Compound & Space group & Functional & Electronic heat capacity coefficient γ [mJ/(mol K²)] \\
\hline
orthorhombic Al$_4$Ni$_2$CoIr & Pmm2 & PBEsol+DMFT & 10.048 \\